r²SCAN+rVV10 predicts that lithium yttrium iodide (C2) has a unit cell volume of 657.2 Å³ and a number of formula units Z of 2. HSE06 predicts that MoTi5 (Cmmm) has a unit cell volume (Z = 2) of 202.3 Å³. HSE12s+SOC predicts that Al3InN3As (R3m) has a unit cell volume (hexagonal axes, 24 atoms) of 338.3 Å³. PBE+D3(BJ) predicts that InAlN2 (Pmn21) has a unit cell volume of 102.0 Å³ and a number of atoms in the cell of 8. r2SCAN predicts that NbScO3 (Pca21) has a unit cell volume (Z = 4) of 229.0 Å³ and a volume per atom of 11.45 Å³. PBEsol predicts that CdNaRbO2 (C2/c) has a unit cell volume (Z = 4) of 356.2 Å³. GFN1-xTB (tight binding) gives Sn5Ge7 (P3) a unit cell volume (Z = 1) of 329.0 Å³. r2SCAN gives Pb3La5 (P63/mcm) a unit cell volume of 568.4 Å³ and a number of formula units Z of 2. r2SCAN predicts that CaZn2GaAl (I-4m2) has a unit cell volume of 187.7 Å³, a number of formula units Z of 2 and a volume per atom of 18.77 Å³. HSE06 gives SrIn2SnO6 (R3) a unit cell volume (hexagonal axes, Z = 3) of 405.4 Å³ and a volume per atom of 13.51 Å³. r2SCAN predicts that PtSr2As2 (Immm) has a unit cell volume of 249.3 Å³ and a number of formula units Z of 2. r²SCAN+D4 gives CsRbHOCl (Cm) a unit cell volume (Z = 2) of 264.5 Å³. r2SCAN gives LiCuLa2Si2 (Amm2) a unit cell volume (Z = 2) of 267.4 Å³. r²SCAN+rVV10 predicts that MnBiO2F2 (C2/c) has a unit cell volume (Z = 4) of 314.6 Å³ and a volume per atom of 13.11 Å³. rVV10 predicts that NiTa2Se6 (C2/m) has a unit cell volume of 406.5 Å³, a number of atoms in the cell of 18 and a volume per atom of 22.58 Å³. PET-OMat-S (machine-learned potential) gives AlNi2Ru4Ti2Si3 (I4mm) a unit cell volume of 312.7 Å³ and a number of atoms in the cell of 24. PBEsol predicts that AuSrSi3 (I4mm) has a unit cell volume of 189.7 Å³ and a number of atoms in the cell of 10. r2SCAN gives Nb5Ge3B (P63/mcm) a unit cell volume (Z = 2) of 276.7 Å³. r2SCAN predicts that KAg2AsCl6 (R-3) has a unit cell volume (hexagonal axes) of 862.6 Å³ and a number of atoms in the cell of 30. r²SCAN+rVV10 predicts that PtMnSe4 (P-1) has a unit cell volume (Z = 1) of 127.3 Å³. PET-OMat-S+D3(BJ) (machine-learned potential) gives YLiNCl (R3m) a unit cell volume (hexagonal axes, 12 atoms) of 189.3 Å³. MACE-MPA-0 (machine-learned potential) gives cubic perovskite SrTaO3 (Pm-3m) a unit cell volume of 66.98 Å³, a number of formula units Z of 1 and a volume per atom of 13.40 Å³. GFN1-xTB (tight binding) predicts that GeSn5 (P3m1) has a unit cell volume of 193.5 Å³, a number of atoms in the cell of 6 and a volume per atom of 32.25 Å³. HSE06 gives AgCuIn10S16 (P-4m2) a unit cell volume (Z = 1) of 630.3 Å³.